## CdI2-type MgBr2 (P-3m1)
vdW-DF3-opt2 results
total magnetic moment: 0.00 μB/formula unit

## Cr2Co5Ni (I4/mmm)
DFT (PBEsol) results
remark: doubtful; another spin order may be lower
total magnetic moment: 0.66 μB/formula unit

## Cs2Zn3S4 (C222)
r²SCAN+rVV10 results
total magnetic moment: 0.00 μB/formula unit

## NiZnAs (F-43m)
DFT (r2SCAN) results
total magnetic moment: 0.00 μB/formula unit

## Rb3Np2O5F2 (I4/mmm)
DFT (r2SCAN) results
total magnetic moment: 5.00 μB/formula unit

## CaO2 (C2/c)
DFT (r2SCAN) results
total magnetic moment: 0.00 μB/formula unit

## Sn4SiTe5 (P1)
r²SCAN+rVV10 results
total magnetic moment: 0.00 μB/formula unit

## Sr2ScPO2 (I4/mmm)
hybrid DFT (HSE06) results
total magnetic moment: 0.00 μB/formula unit

## Co3Pd8 (C2/m)
DFT (PBEsol) results
total magnetic moment: 8.79 μB/formula unit

## Fe3Ge (Pm-3n)
hybrid DFT (HSE06) results
total magnetic moment: 8.39 μB/formula unit

## fluorite-type TbH2
DFT (PBE) results
remark: 4f moments left out
total magnetic moment: 0.00 μB/formula unit

## MgMo2Se7 (P1)
r²SCAN+rVV10 results
total magnetic moment: 0.00 μB/formula unit